compound & symmetry & method & result \\
\hline
cubic LiScNiSi & F$\bar{4}$3m & LDA & cell volume (Z = 4) 199.9 Å³ \\
LiMgPdSn-type CrFeCoGe & - & LDA & volume of the conventional unit cell 174.3 Å³; number of atoms in the cell 16; volume per atom 10.90 Å³ \\